cubic RbCl [Pm-3m, cubic] was studied in rSCAN, where its unit cell volume equals 60.01 Å³, its number of formula units Z equals 1 and its volume per atom equals 30.00 Å³.
trigonal GaAl3N3As [P3m1, trigonal] was studied in DFT-PBEsol, where its unit cell volume equals 104.7 Å³ and its number of formula units Z equals 1.
orthorhombic LiSiAsTe [Pca21, orthorhombic] was studied in DFT-r2SCAN, where its cell volume V equals 402.7 Å³ and its number of formula units Z equals 4.
tetragonal CaNi2SiAs [P4/nmm, tetragonal] was studied in r2SCAN+rVV10, where its cell volume V (Z = 2) equals 154.5 Å³.
rhombohedral RbPrTe2 [R-3m, rhombohedral] was studied in DFT-r2SCAN, where its unit cell volume (hexagonal axes) equals 485.5 Å³ and its number of formula units Z equals 3.
Within DFT (LDA), tetragonal BaPbIrGe2 [I4mm, tetragonal] is found to have a unit cell volume (10 atoms) of 227.4 Å³.
tetragonal MgWPd6 [P4/mmm, tetragonal] was studied in SG4, where its volume of the unit cell (Z = 1) equals 117.8 Å³ and its volume per atom equals 14.72 Å³.
Within DFT-r2SCAN, TiTaNb2 [P4mm] is found to have a cell volume of 71.00 Å³ and a number of formula units Z of 1.
Within DFT-r2SCAN, hexagonal Pr2Co2I [P63/mmc, hexagonal] is found to have a unit cell volume (10 atoms) of 256.7 Å³.
Within rev-vdW-DF2, hexagonal InB2N3 [P-6m2, hexagonal] is found to have a unit cell volume (12 atoms) of 152.7 Å³.
Within DFT-r2SCAN, orthorhombic Ag2ScAsSe4 [Imma, orthorhombic] is found to have a conventional cell volume of 694.0 Å³, a number of formula units Z of 4 and a volume per atom of 21.69 Å³.
Within SevenNet-0+D3(BJ) (machine-learned potential), hexagonal CsPbSiO3F [P-6m2, hexagonal] is found to have a unit cell volume (7 atoms) of 144.1 Å³ and a volume per atom of 20.58 Å³.